Calculated properties

Crystal; Symmetry; Method; Remark; Result
Ba2 O1 P1 Sb1 Zn2; P1; SevenNet-0 (machine-learned potential); doubtful: it relaxed to a cell whose proportions differ from the given one's by over 8%; "unit cell volume (Z = 1) 177.3 Å³; volume per atom 25.33 Å³"
H2CdO2; P-3m1; PBE+D3(BJ); -; unit cell volume (5 atoms) 49.85 Å³
Ge5 Pb1 Si4; I-4m2; SevenNet-0 (machine-learned potential); -; unit cell volume (20 atoms) 482.1 Å³
Ca2 N8 Si5; Cc; r2SCAN; -; "unit cell volume 720.6 Å³; number of formula units Z 4"